{"compound": "CuGeAsTe", "space_group": "C2/m", "method": "r2SCAN", "total spin moment [μB per formula unit]": 0.00}
{"compound": "Mo4Nb3Ti2", "space_group": "I4/mmm, #139", "method": "r2SCAN", "net magnetic moment [μB/formula unit]": 0.00}
{"compound": "B8N8O6Ti3", "space_group": "P-1, #2", "method": "r2SCAN", "magnetic moment [μB/formula unit]": 0.00}
{"compound": "BCl4Tl", "space_group": "P-1, #2", "method": "r2SCAN+rVV10", "net magnetic moment [μB per formula unit]": 0.00}
{"compound": "Br6HfMn", "space_group": "R-3, #148", "method": "LDA", "remark": "another spin order may be lower", "net moment [μB per formula unit]": 5.00}
{"compound": "Fe3Mn", "space_group": "I4/mmm, #139", "method": "BEEF-vdW", "remark": "doubtful", "magnetic moment per formula unit [μB]": 0.49}
{"compound": "TiMnPd2Sb2", "space_group": "I-42d", "method": "PBE", "magnetic moment per formula unit [μB]": 0.00}
{"compound": "GeKNdS4", "space_group": "P21, #4", "method": "HSEsol", "remark": "4f moments left out", "magnetic moment per formula unit [μB]": 0.00}
{"compound": "Pt5SiZr", "space_group": "P4/mmm, #123", "method": "r2SCAN", "magnetic moment [μB/formula unit]": 0.00}
{"compound": "Ba5InIr", "space_group": "C2/c, #15", "method": "r2SCAN", "total magnetic moment per formula unit [μB]": 0.00}
{"compound": "Gd4K6O9", "space_group": "C2/m, #12", "method": "r2SCAN", "net magnetic moment [μB/formula unit]": 0.00}
{"compound": "As2Cs6Ni", "space_group": "Cmcm, #63", "method": "r2SCAN", "total spin moment [μB per formula unit]": 0.00}
{"compound": "TaO(PO4)", "space_group": "P4/n", "method": "r2SCAN+rVV10", "net magnetic moment [μB per formula unit]": 0.00}
{"compound": "Ba12CoO28Ru3", "space_group": "P1, #1", "method": "r2SCAN", "net magnetic moment per formula unit [μB]": 5.00}
{"compound": "BiMgRh", "space_group": "Cmcm, #63", "method": "r2SCAN+rVV10", "magnetic moment [μB per formula unit]": 0.00}
{"compound": "α-titanium nitride iodide", "method": "r2SCAN", "magnetic moment [μB/formula unit]": 0.00}
{"compound": "CaCo2O6Sb", "space_group": "R3, #146", "method": "r2SCAN", "net magnetic moment [μB/formula unit]": 3.0}
{"compound": "Ce4Sb2Sn", "space_group": "I-42d, #122", "method": "r2SCAN+rVV10", "magnetic moment per formula unit [μB]": 5.99}
{"compound": "AmBiO3", "space_group": "C2/m, #12", "method": "r2SCAN", "magnetic moment per formula unit [μB]": 0.00}
{"compound": "Ac5F3Sb4", "space_group": "P-1, #2", "method": "r2SCAN", "magnetic moment [μB per formula unit]": 0.00}
{"compound": "AsBa4HfS23Sc7Zr4", "space_group": "P1, #1", "method": "r2SCAN+rVV10", "magnetic moment per formula unit [μB]": 0.00}
{"compound": "Ag2CrFeO4", "space_group": "C2, #5", "method": "PBE+U", "remark": "another spin order may be lower", "magnetic moment per formula unit [μB]": 0.66}
{"compound": "AcCs5Te8", "space_group": "I-4, #82", "method": "r2SCAN+rVV10", "magnetic moment [μB/formula unit]": 0.00}
{"compound": "Tb4PtGa12", "space_group": "Im-3m", "method": "r2SCAN", "remark": "4f moments left out", "total magnetic moment [μB/formula unit]": 0.00}